At the r2SCAN+rVV10 level, amorphous Pb50Bi20Ba10Te20 oxide (remark: a learned potential made the glass; this method failed its lab check; its conductivities tend to be low) shows an Allen-Feldman thermal conductivity at 600 K of 0.333 W/m·K.

At the r2SCAN+rVV10 level, amorphous La88Al12 oxide (remark: a learned potential made the glass; this method failed its lab check; its conductivities tend to be low) shows an Allen-Feldman thermal conductivity at 100 K of 0.431 W/m·K, an Allen-Feldman thermal conductivity at 150 K of 0.558 W/m·K, an Allen-Feldman thermal conductivity at 200 K of 0.637 W/m·K, an Allen-Feldman thermal conductivity at 250 K of 0.686 W/m·K, an Allen-Feldman thermal conductivity at 400 K of 0.755 W/m·K and an Allen-Feldman thermal conductivity at 500 K of 0.774 W/m·K.

At the r2SCAN+rVV10 level, amorphous arsenic-selenium-sulfur (13 at.% As, 56 at.% Se and 31 at.% S) (remark: a learned potential made the glass; this method failed its lab check; its conductivities tend to be low) shows an Allen-Feldman thermal conductivity at 100 K of 0.123 W/m·K, an Allen-Feldman thermal conductivity at 150 K of 0.128 W/m·K, an Allen-Feldman thermal conductivity at 200 K of 0.131 W/m·K, an Allen-Feldman thermal conductivity at 250 K of 0.132 W/m·K, an Allen-Feldman thermal conductivity at 400 K of 0.133 W/m·K and an Allen-Feldman thermal conductivity at 500 K of 0.134 W/m·K.

According to r2SCAN+rVV10, amorphous ITZO (Sn:Zn:In = 40:36:24) (remark: a learned potential made the glass; this method failed its lab check; its conductivities tend to be low) has an Allen-Feldman thermal conductivity at 600 K of 0.907 W/m·K.

According to r2SCAN+rVV10, amorphous Sb59Te23Se18 (remark: a learned potential made the glass; this method failed its lab check; its conductivities tend to be low) has an Allen-Feldman thermal conductivity at 600 K of 0.165 W/m·K.

According to r2SCAN+rVV10, amorphous arsenic-selenium-sulfur (19 at.% As, 37 at.% Se and 44 at.% S) (remark: a learned potential made the glass; this method failed its lab check; its conductivities tend to be low) has an Allen-Feldman thermal conductivity at 600 K of 0.134 W/m·K.

At the r2SCAN+rVV10 level, amorphous Si39.2B2.5O10.5N47.8 (remark: a learned potential made the glass; this method failed its lab check; its conductivities tend to be low) shows an Allen-Feldman thermal conductivity at 100 K of 0.487 W/m·K, an Allen-Feldman thermal conductivity at 150 K of 0.794 W/m·K, an Allen-Feldman thermal conductivity at 200 K of 1.04 W/m·K, an Allen-Feldman thermal conductivity at 250 K of 1.22 W/m·K, an Allen-Feldman thermal conductivity at 400 K of 1.55 W/m·K and an Allen-Feldman thermal conductivity at 500 K of 1.67 W/m·K.

At the r2SCAN+rVV10 level, amorphous antimony-sulfur (21 at.% Sb and 79 at.% S) (remark: a learned potential made the glass; this method failed its lab check; its conductivities tend to be low) shows an Allen-Feldman thermal conductivity at 600 K of 0.165 W/m·K.

At the r2SCAN+rVV10 level, an amorphous solid of 63.3% In2O3, 13.0% SnO2, 23.7% ZnO by moles (remark: a learned potential made the glass; this method failed its lab check; its conductivities tend to be low) shows an Allen-Feldman thermal conductivity at 600 K of 0.922 W/m·K.

At the r2SCAN+rVV10 level, amorphous Sb36Te42Se22 (remark: a learned potential made the glass; this method failed its lab check; its conductivities tend to be low) shows an Allen-Feldman thermal conductivity at 100 K of 0.151 W/m·K, an Allen-Feldman thermal conductivity at 150 K of 0.159 W/m·K, an Allen-Feldman thermal conductivity at 200 K of 0.162 W/m·K, an Allen-Feldman thermal conductivity at 250 K of 0.163 W/m·K, an Allen-Feldman thermal conductivity at 400 K of 0.165 W/m·K and an Allen-Feldman thermal conductivity at 500 K of 0.165 W/m·K.

According to r2SCAN+rVV10, amorphous germanium-selenium-sulfur (31 at.% Ge, 46 at.% Se and 23 at.% S) (remark: a learned potential made the glass; this method failed its lab check; its conductivities tend to be low) has an Allen-Feldman thermal conductivity at 600 K of 0.151 W/m·K.

At the r2SCAN+rVV10 level, amorphous antimony-tellurium (17 at.% Sb and 83 at.% Te) (remark: a learned potential made the glass; this method failed its lab check; its conductivities tend to be low) shows an Allen-Feldman thermal conductivity at 600 K of 0.154 W/m·K.

At the r2SCAN+rVV10 level, amorphous Si-B-Li-O (cation ratio Si:B:Li = 50:45:5) (remark: a learned potential made the glass; the cells have voids; this method failed its lab check; its conductivities tend to be low) shows an Allen-Feldman thermal conductivity at 100 K of 0.381 W/m·K, an Allen-Feldman thermal conductivity at 150 K of 0.522 W/m·K, an Allen-Feldman thermal conductivity at 200 K of 0.625 W/m·K, an Allen-Feldman thermal conductivity at 250 K of 0.704 W/m·K, an Allen-Feldman thermal conductivity at 400 K of 0.856 W/m·K and an Allen-Feldman thermal conductivity at 500 K of 0.917 W/m·K.

According to r2SCAN+rVV10, amorphous germanium-tellurium-selenium (18 at.% Ge, 32 at.% Te and 50 at.% Se) (remark: a learned potential made the glass; this method failed its lab check; its conductivities tend to be low) has an Allen-Feldman thermal conductivity at 100 K of 0.116 W/m·K, an Allen-Feldman thermal conductivity at 150 K of 0.121 W/m·K, an Allen-Feldman thermal conductivity at 200 K of 0.123 W/m·K, an Allen-Feldman thermal conductivity at 250 K of 0.124 W/m·K, an Allen-Feldman thermal conductivity at 400 K of 0.125 W/m·K and an Allen-Feldman thermal conductivity at 500 K of 0.126 W/m·K.

At the r2SCAN+rVV10 level, amorphous Y38Al34Hf28 oxynitride with 44% N (remark: a learned potential made the glass; this method failed its lab check; its conductivities tend to be low) shows an Allen-Feldman thermal conductivity at 100 K of 0.388 W/m·K, an Allen-Feldman thermal conductivity at 150 K of 0.539 W/m·K, an Allen-Feldman thermal conductivity at 200 K of 0.654 W/m·K, an Allen-Feldman thermal conductivity at 250 K of 0.738 W/m·K, an Allen-Feldman thermal conductivity at 400 K of 0.875 W/m·K and an Allen-Feldman thermal conductivity at 500 K of 0.918 W/m·K.

According to r2SCAN+rVV10, amorphous W-doped Al2O3 (15 cation % W) (remark: a learned potential made the glass; this method failed its lab check; its conductivities tend to be low) has an Allen-Feldman thermal conductivity at 600 K of 1.33 W/m·K.